| compound | space group | functional | electron–LO-phonon coupling constant αe | polaron binding energy E_pol (electron) [meV] | electron polaron effective mass [m0] | Fröhlich α (holes) | E_bind of the hole polaron [meV] | hole polaron effective mass [m0] |
|---|---|---|---|---|---|---|---|---|
| 2-MnP4 | P-1 | r2SCAN meta-GGA | 0.254 | 13 | 1.2 | 0.265 | 13 | 1.3 |
| marcasite-type RuAs₂ | - | r2SCAN meta-GGA | 0.344 | 12 | 0.82 | 0.216 | 7.5 | 0.33 |
| PdTeO3 | P21/m | r2SCAN+rVV10 and r2SCAN | 1.04 | 48 | 0.81 | 1.59 | 77 | 2.2 |
| Ba₂CaAl₂As₄ | C2/m, #12 | r2SCAN+rVV10 and r2SCAN | 0.783 | 19 | 0.36 | 1.18 | 29 | 0.96 |